When KAg3Se2 (space group P-3m1) is calculated with r2SCAN, the theoretical density is 4.84 g/cm3, the formation energy with respect to competing phases is 32 meV atom⁻¹ and the cohesion energy is 2.90 eV per atom.
We ran r2SCAN on Cs2RbAu3As2 (space group R-3m) and found that its total magnetic moment per atom is 0.0 μB/atom.
When wurtzite magnesium selenide is calculated with PBEsol, the theoretical density is 3.280 g/cm3, the average nearest-neighbour interatomic distance is 2.569 Å, the cell parameter a is 4.220 Å, the unit-cell parameter c is 6.782 Å and the mean bond length between the Mg site and its 4 nearest neighbours is 2.571 Å. In experiments on it, a = 4.145, c = 6.723 Å (hexagonal). In experiments on MgSe (rock salt, Fm-3m), the density is 4.21 g/cm³.
We ran r2SCAN+rVV10 on zinc aluminum telluride (space group P21/m, No. 11) and found that its mean atomic volume is 31 Å3/atom.
We ran HSE06 on pyrite iron(II) disulfide (at 20 GPa) and found that its calculated smallest valence-to-conduction band gap at the same k-point is 1.715 eV.
We ran r2SCAN on a W-for-Cr substitution in CrTi2N3 (space group P-3m1, No. 164) (1 in 4) and found that its density of states N(E) averaged over approximately EF ± 0.4 eV is 0.406 states/eV per atom, its electron spin polarization in an energy window around EF is 4.92 %, its total spin moment per cell is 5.782 Bohr magnetons and its maximum spin magnetic moment on a single atom is 2.397 Bohr magnetons.
We ran HSE06 on Ba3Pb2Br10 (space group Pnma) and found that its calculated minimum direct band gap is 4.62 eV.
When L12 Fe3Ni (space group Pm-3m) is calculated with r2SCAN, the mean atomic volume is 12 Å3/atom.
When CaNi2MnO6 (space group C2) is calculated with r2SCAN, the mean atomic volume is 12 Å3/atom.
We ran PET-OMAD-S (machine-learned potential) on AlMoWTi (space group F-43m, No. 216) and found that its heat of formation is -0.1 eV per atom.
We ran r2SCAN on KCa4(BO3)3 (space group Ama2) and found that its heat of formation is -3.0 eV per atom.
We ran r2SCAN on LuOHF2 (space group Pnma, No. 62) and found that its total magnetic moment per atom is 0.0 μB/atom.
When La2NCl3 (space group P42/mcm, No. 132) is calculated with DD-r2SCANH with spin-orbit coupling, the DD-r2SCANH minimum direct gap minus fundamental gap is 0.16 eV.
When rubidium (space group Im-3m, No. 229) is calculated with PBEsol, the bulk modulus K is 3 GPa. Measurements on it find a bulk modulus of 2.5 GPa (bcc).
When potassium hypomanganate (space group Pmn21, No. 31) is calculated with PBE, the highest magnetic moment on any atom is 1.39 Bohr magnetons, the saturation magnetization is 0.14 T and the min(E_non-FM) − EFM is 0.0 meV per magnetic atom.
We ran WC on Zn4SeTe3 (space group P-4m2, No. 115) and found that its conduction-band effective mass is 0.08 m_0.